Computed values

r²SCAN predicts that the Hf-Mn-Ru compound Hf₆MnRu₅ in Immm has a formation energy of -0.7 eV/atom.
r²SCAN gives Ba3Bi2 in R-3 a formation energy of -1.2 eV/atom.
r2SCAN+rVV10 predicts that the francium rubidium bromide Fr₄RbBr₅ in Immm has a formation energy of -1.9 eV/atom.
r2SCAN+U gives the magnesium iron niobium oxide Mg₃₀FeNbO₃₂ in P4/mmm a formation energy of -2.9 eV/atom.
r2SCANh predicts that the indium gallium telluride InGa₂Te₃ in C2/m has a formation energy of -0.5 eV/atom.
WC gives Sr4Zn in Pm-3m a formation energy of 0.1 eV/atom.
r2SCAN+U predicts that TlMn(BO₃)₂ in P-1 has a formation energy of -2.1 eV/atom.
r2SCAN+rVV10 gives HoMg2S3 in P-3m1 a formation energy of -1.8 eV/atom.
GGA-PBEsol gives Mg₂Hf₃GeO₁₀ in Cm a formation energy of -3.0 eV/atom.
r²SCAN predicts that La₃N₂Se in Cmcm has a formation energy of -1.7 eV/atom.
MACE-MPA-0+D3(BJ) (machine-learned potential) gives the rubidium mercury bismuth bromide RbHgBiBr₆ in P312 a formation energy of -1.2 eV/atom.
r2SCAN+rVV10 predicts that C₉H₁₄N₂O₂ in P-1 has a formation energy of -0.3 eV/atom.
r2SCAN+U+rVV10 gives the cesium sodium manganese chloride Cs₃NaMnCl₆ in R-3c a formation energy of -2.1 eV/atom.
r²SCAN predicts that the Ta-Ni-Ga compound TaNi₁₂Ga₃ in P4/mmm has a formation energy of -0.3 eV/atom.
r²SCAN predicts that Nd₆N₃S₄Cl in Pnma has a formation energy of -2.1 eV/atom.
MS2 gives B20 PtAl in P213 (remark: doubtful: it includes the strain energy of another functional's geometry) a formation energy of -1.1 eV/atom. In the lab, it shows a formation enthalpy of -47.95 kcal/mol, or -1.04 eV/atom (298 K).